a-Zr0.7Si0.3O2 on GaN by dielectric-dependent PBE0 (remark: a learned potential made the glass) -> theoretical insulator gap 6.225 eV
a-Al0.6La0.4O1.5 on 4H-SiC by dielectric-dependent PBE0 (remark: a learned potential made the glass) -> theoretical insulator gap 6.32 eV
a-Si0.9Mg0.1O1.9 on GaN by dielectric-dependent PBE0 (remark: a learned potential made the glass) -> theoretical insulator gap 8.867 eV
a-BLaO3 on GaN by dielectric-dependent PBE0 (remark: a learned potential made the glass) -> theoretical insulator gap 6.772 eV